Simulation summary

When Ga4 Nb1 in P4/nmm, #129 is calculated with GGA-PBE, the unit cell volume is 167.1 Å³ and the number of formula units Z is 2.
We ran r²SCAN on In3GaAs2P2 in Pmm2 and found that its unit cell volume (8 atoms) is 204.7 Å³ and its volume per atom is 25.59 Å³.
We ran EAM (force field) on Al2Cu in Immm (remark: doubtful: it relaxed to a cell whose proportions differ from the given one's by over 8%) and found that its cell volume V is 82.32 Å³, its number of atoms in the cell is 6 and its volume per atom is 13.72 Å³.
When Al2 Mg1 Y3 in P4/mmm, #123 is calculated with r²SCAN, the volume of the unit cell is 148.1 Å³ and the number of formula units Z is 1.
We ran rVV10 on Mo2 Te8 W1 Zr1 in Pm, #6 and found that its volume of the conventional unit cell is 327.4 Å³, its number of formula units Z is 1 and its volume per atom is 27.28 Å³.
When Ge5 S1 Se2 Te2 in I4mm, #107 is calculated with CAM-B3LYP+SOC, the volume of the unit cell is 522.5 Å³ and the number of atoms in the cell is 20.
We ran PBE+U on Cs1 Cu1 F5 Mn1 in Imma, #74 and found that its volume of the conventional unit cell is 557.1 Å³ and its number of atoms in the cell is 32.
When TaWN2 in P3m1 is calculated with SCAN, the volume of the unit cell is 48.89 Å³ and the number of atoms in the cell is 4.
We ran r²SCAN on Hf1 O40 Sr26 Zn12 in Cm, #8 and found that its cell volume is 2378 Å³ and its number of atoms in the cell is 158.
We ran MACE-MPA-0 (machine-learned potential) on S3 Sn1 Sr1 in Pnma, #62 and found that its conventional cell volume (Z = 4) is 468.0 Å³.
When C4 Nb1 Ta2 Ti1 in C2/m, #12 is calculated with GGA-PBEsol, the volume of the unit cell (16 atoms) is 171.8 Å³.
We ran GGA-PBEsol on Ru1 Ta3 in Fm-3m, #225 and found that its cell volume V (Z = 4) is 261.4 Å³.
We ran PET-MAD-S 1.6 (machine-learned potential) on Ba2HfTiO6 in Pmm2 and found that its unit-cell volume (10 atoms) is 138.2 Å³.
We ran r²SCAN on Ca3 Ir1 O6 in R-3, #148 and found that its unit cell volume (hexagonal axes, Z = 6) is 828.6 Å³.
We ran PET-OMat-S (machine-learned potential) on Be2 S1 Se1 Te2 Zn2 in P3m1, #156 and found that its volume of the unit cell is 180.3 Å³ and its number of formula units Z is 1.
When Ta2Ni4Al3Ga3 in I4/mmm is calculated with r²SCAN, the unit-cell volume is 318.5 Å³, the number of formula units Z is 2 and the volume per atom is 13.27 Å³.
When Ge7 Si1 in Cm, #8 is calculated with DFT-LDA, the cell volume is 351.3 Å³, the number of formula units Z is 2 and the volume per atom is 21.96 Å³.
We ran GFN1-xTB (tight binding) on WMoS4 in R3m (remark: doubtful: it relaxed to a cell whose proportions differ from the given one's by over 8%) and found that its cell volume (hexagonal axes) is 308.7 Å³ and its number of formula units Z is 3.
When Ag1 Y1 in Cmcm, #63 is calculated with PET-OMAD-S (machine-learned potential), the cell volume V (Z = 4) is 189.5 Å³.
When Bi3 Pd1 Pt3 Sb5 in P1, #1 is calculated with GGA-PBE, the unit cell volume is 295.2 Å³ and the number of atoms in the cell is 12.
When Au1 Cu1 Pd1 Sn2 in P3m1, #156 is calculated with MACE-MPA-0 (machine-learned potential), the cell volume (Z = 1) is 96.86 Å³.
We ran DFT-LDA on Hf1 S6 Sn1 Zr1 in P3m1, #156 and found that its cell volume V (Z = 1) is 190.3 Å³.
We ran GGA-PBEsol on PdAl in Cmcm (remark: doubtful: the cell isn't fully relaxed) and found that its unit cell volume is 117.7 Å³, its number of formula units Z is 4 and its volume per atom is 14.71 Å³.
When Mn4Zn3GaSi4 in Amm2 is calculated with PET-OMat-S (machine-learned potential), the unit-cell volume is 338.6 Å³, the number of atoms in the cell is 24 and the volume per atom is 14.11 Å³.
When As1 Ga6 N2 P3 in P1, #1 is calculated with DFT-LDA, the cell volume (12 atoms) is 201.1 Å³.
We ran GGA-PBEsol on Lu2Pd3ZnSi4 in P-4m2 and found that its unit cell volume (10 atoms) is 162.7 Å³.
When Hg1 Li2 Se2 Si1 Te2 in Fmm2, #42 is calculated with HSE, the unit cell volume is 869.4 Å³, the number of formula units Z is 4 and the volume per atom is 27.17 Å³.
When Ni2 O6 Sb1 Sc1 in R3, #146 is calculated with GGA-PBEsol (remark: not the ground state), the volume of the unit cell (hexagonal axes, Z = 3) is 321.2 Å³.
We ran SevenNet-l3i5 (machine-learned potential) on Ag1 Pd1 Zr4 in Cmmm, #65 and found that its cell volume V is 253.0 Å³ and its number of formula units Z is 2.
When pentavanadium octasulfide (V5S8) in P-1, #2 is calculated with r²SCAN, the cell volume is 678.6 Å³, the number of atoms in the cell is 39 and the volume per atom is 17.40 Å³.
When As1 N3 Y2 in Cm, #8 is calculated with r²SCAN, the volume of the conventional unit cell is 171.8 Å³ and the number of formula units Z is 2.
When C28H28MnN6O12 in P-1, #2 is calculated with r2SCAN+rVV10, the conventional cell volume is 692.2 Å³ and the number of formula units Z is 1.